crystal	symmetry	case	method	remark	result
trigonal AcCdKCl6	P-31c, trigonal	-	r2SCAN+rVV10	-	field gradient Vzz (Ac) 13.1 ×10²¹ V/m²; field gradient's asymmetry (Ac) 0.00; field gradient Vzz (Cl) 5.55 ×10²¹ V/m²; field gradient's asymmetry (Cl) 0.78; quadrupole coupling size (Cl) 11.0 MHz; highest NQR line (Cl) 6.01 MHz
Ca2Zn2Ga	C2/c	-	r2SCAN meta-GGA	-	field gradient Vzz (Ca) 1.83 ×10²¹ V/m²; field gradient's asymmetry (Ca) 0.63; quadrupole coupling size (Ca) 1.81 MHz; highest NQR line (Ca) 0.371 MHz; field gradient Vzz (Zn) 2.61 ×10²¹ V/m²; field gradient's asymmetry (Zn) 0.58
rhombohedral SnKS2	R-3m, rhombohedral	-	DFT (PBEsol)	-	formation energy -0.75 eV per atom
Dy2CuB8O16	P21/c	at 600 K	r2SCAN meta-GGA	-	lattice thermal conductivity (a) 4.1 W/(m K); lattice thermal conductivity (b) 2.3 W/(m K); lattice thermal conductivity (c) 1.7 W/(m K)
tetragonal Ni2ThSi2	I4/mmm, tetragonal	-	r2SCAN meta-GGA	-	plasma frequency 4.80 eV; rms Fermi velocity 5.29 ×10⁵ m/s; resistivity times mean free path 11.6 ×10⁻¹⁶ Ω m²; lowest plasma frequency 4.27 eV; highest plasma frequency 5.72 eV; resistivity times mean free path along best axis 8.79 ×10⁻¹⁶ Ω m²
Mn3Si gate on a-Al2O3	-	-	r2SCAN meta-GGA	a learned potential made the glass	work function of the parted electrode 4.407 eV; unrelaxed work of separation 1.133 J/m²
rhombohedral Co8Hf3Sc	R3m, rhombohedral	(01-15)-oriented surface	r2SCAN meta-GGA	-	surface energy 2.47 J/m²
rhombohedral Ni3Se2 (10-11) on orthorhombic P (010)	-	-	r2SCAN+rVV10	this method failed a lab check: work of separation	work of separation 0.622 J/m²
Ca3Y2Mg4	P-3m1	-	r2SCAN meta-GGA	-	colour CIELAB (L*) 79; colour CIELAB (a*) -1; colour CIELAB (b*) 6; colour CIELAB (C*) 6
Ba5Sb4	Cmce	(100) surface, ending in Sb over 2 Ba, from the bulk band edges	HSE06 hybrid DFT	-	surface ionization energy 4.39 eV
monoclinic LaSbS3	P21/c, monoclinic	-	r2SCAN, of the electrons alone, at long wavelengths	-	birefringence 0.119; refractive index 2.656
Tc3Se4I	P21/c	-	r2SCAN+rVV10 shifted to the HSE06 gap	-	calculated onset above band gap 0.02 eV; onset of direct absorption at 10 per μm 2.00 eV; direct absorption at 589 nm 12 per μm; efficiency of an ideal solar cell 0.5 μm thick by direct absorption 31.5 %